Simulation summary

Formula  Space group  System  Functional  Calculated lowest direct bandgap [eV]
BAsH5Br  Cmc21  -  r2SCAN+rVV10  5.182
silicon(IV) selenide  Ibam  pressure: 8 GPa  QSGW  2.739
Zn2Cd2CaTe5  R3m  +1.5% uniaxial strain parallel to [0001]  r2SCAN+rVV10  1.140
SrPbSe2  R-3m  on the lattice of BaPbSe2  HSE06  2.139
Pb3SeTe2  P-3m1  -  GW (G0W0 from HSE06)  1.226
ZrIn2F6  C2/m  -2% uniaxial strain parallel to [100]  HSE06  3.846
TlCaSeI  R3m  -  HSE06  3.106
lithium aluminium oxide  I-42d  -  DSH  9.264
TlAgNa2F6  R3  pressure: 7.5 GPa  SG4  1.029
CoLiC4O4  P-43m  pressure: 4 GPa  HSE06  5.537
Li4HF3  Pm-3m  -  r2SCAN  7.870
MgCd3Te4  P3m1  +2% uniaxial strain along [1-100]  LDA  0.673